Calculated properties

r2SCAN with HSE06 band edges predicts that substitutional S on the As site (SAs) in monoclinic As₂IrRhTi₂ (space group Pm) (1b (0.12 0.5 0.88), allowed μi giving the lowest defect E_form) (remark: further charges may be stable) has a formation energy with Fermi level at valence band top (charge +1) of 0.84 eV, a formation energy with Fermi level at valence band top (charge 0) of 2.29 eV and a formation energy with Fermi level at valence band top (charge -1) of 4.66 eV.
r2SCAN+rVV10 with HSE06 band edges gives substitutional Ba on the K site (BaK) in rhombohedral KNdS₂ (space group R3̄m) (defect formation energy minimized over growth conditions) a formation energy with Fermi level at valence band top (charge +1) of -2.60 eV and a formation energy with Fermi level at valence band top (charge 0) of 0.47 eV.
r2SCAN with HSE06 band edges predicts that the C vacancy (VC) in moissanite-6H (CSi) (2b site (1/3, 2/3, 0.04), under the growth conditions most favorable for the defect) has a formation energy with Fermi level at valence band top (charge +2) of 0.73 eV, a formation energy with Fermi level at valence band top (charge +1) of 2.42 eV, a formation energy with Fermi level at valence band top (charge 0) of 4.35 eV, a formation energy with Fermi level at valence band top (charge -1) of 7.16 eV and a formation energy with Fermi level at valence band top (charge -2) of 10.01 eV.
r2SCAN with HSE06 band edges predicts that a Hf antisite on the La site (HfLa) in orthorhombic CuHf₂LaN₄ (space group Cmcm) (μi fixed by the host's decomposition phases) (remark: further charges may be stable) has a formation energy with Fermi level at valence band top (charge +1) of 1.25 eV and a formation energy with Fermi level at valence band top (charge 0) of 2.26 eV.
r2SCAN+rVV10 with HSE06 band edges gives a Zn self-interstitial (Znᵢ) in tetragonal CdSe₄Zn₃ (space group P4̄m2) (defect formation energy minimized over growth conditions) (remark: further charges may be stable) a formation energy with Fermi level at valence band top (charge +2) of -0.61 eV, a formation energy with Fermi level at valence band top (charge +1) of 1.18 eV and a formation energy with Fermi level at valence band top (charge 0) of 2.86 eV.
r2SCAN+rVV10 with HSE06 band edges predicts that Cl vacancy in CdCON2H4Cl2 (space group P-1) (site 2i at 0.29 0.5 0.68, in equilibrium with the phases into which the crystal would decompose) has a formation energy with Fermi level at valence band top (charge +1) of -1.44 eV, a formation energy with Fermi level at valence band top (charge 0) of 1.96 eV and a formation energy with Fermi level at valence band top (charge -1) of 4.90 eV.
r2SCAN with HSE06 band edges predicts that substitutional Sb on the Te site (SbTe) in triclinic Ba₂O₉P₂Te (space group P1̄) (defect formation energy minimized over growth conditions) has a formation energy with Fermi level at valence band top (charge +1) of -0.78 eV, a formation energy with Fermi level at valence band top (charge 0) of 0.74 eV and a formation energy with Fermi level at valence band top (charge -1) of 2.75 eV.
r2SCAN with HSE06 band edges predicts that the As vacancy (VAs) in cubic As₄GeNa₈ (space group Fd3̄m) (defect formation energy minimized over growth conditions) has a formation energy with Fermi level at valence band top (charge +2) of 0.39 eV, a formation energy with Fermi level at valence band top (charge +1) of 0.52 eV and a formation energy with Fermi level at valence band top (charge 0) of 1.20 eV.
r2SCAN with HSE06 band edges predicts that the Ta interstitial (Taᵢ) in beta-N₄Si₃ (space group P6₃/m) (defect formation energy minimized over growth conditions) has a formation energy with Fermi level at valence band top (charge -1) of 12.99 eV and a formation energy with Fermi level at valence band top (charge -2) of 19.39 eV.
r2SCAN with HSE06 band edges predicts that F on O's site in Zr3O3N2 (space group Cm) (site 2a at 0.9 0 0.55, in the growth that favours it most) (remark: further charges may be stable) has a formation energy with Fermi level at valence band top (charge +1) of -2.36 eV and a formation energy with Fermi level at valence band top (charge 0) of 1.48 eV.
r2SCAN+rVV10 with HSE06 band edges gives substitutional I on the Se site (ISe) in triclinic Bi₄P₆Se₁₈ (space group P1̄) (2i, frac. coords. 0.39 0.83 0.93, growth conditions minimizing the defect's E_form) (remark: further charges may be stable) a formation energy with Fermi level at valence band top (charge +1) of 0.25 eV and a formation energy with Fermi level at valence band top (charge -1) of 3.05 eV.
r2SCAN+rVV10 with HSE06 band edges gives Ge on P's site in Ba3Sn2P4 (space group P21/c) (site 4e at 0.47 0.07 0.28, in the growth that favours it most) a formation energy with Fermi level at valence band top (charge +1) of 0.73 eV, a formation energy with Fermi level at valence band top (charge 0) of 0.92 eV and a formation energy with Fermi level at valence band top (charge -1) of 1.55 eV.
r2SCAN+rVV10 with HSE06 band edges predicts that the Cd vacancy (VCd) in rhombohedral Al₄CdSSb₄ (space group R3m) (defect formation energy minimized over growth conditions) (remark: further charges may be stable) has a formation energy with Fermi level at valence band top (charge -1) of 2.68 eV and a formation energy with Fermi level at valence band top (charge -2) of 2.80 eV.
r2SCAN+rVV10 with HSE06 band edges predicts that substitutional P on the Si site (PSi) in monoclinic In₂Li₂Se₆Si (space group Cc) (defect formation energy minimized over growth conditions) (remark: further charges may be stable) has a formation energy with Fermi level at valence band top (charge +1) of -0.82 eV, a formation energy with Fermi level at valence band top (charge -1) of 3.54 eV, a formation energy with Fermi level at valence band top (charge -2) of 6.46 eV and a formation energy with Fermi level at valence band top (charge -3) of 8.89 eV.
r2SCAN with HSE06 band edges gives substitutional Mg on the Li site (MgLi) in orthorhombic LiN₃Si₂ (space group Cmc2₁) (defect formation energy minimized over growth conditions) a formation energy with Fermi level at valence band top (charge +1) of -2.94 eV and a formation energy with Fermi level at valence band top (charge -1) of 8.01 eV.
r2SCAN+rVV10 with HSE06 band edges predicts that the Ge vacancy (VGe) in orthorhombic GeHg₂O₄ (space group Fddd) (μi fixed by the host's decomposition phases) (remark: further charges may be stable) has a formation energy with Fermi level at valence band top (charge -3) of 12.06 eV.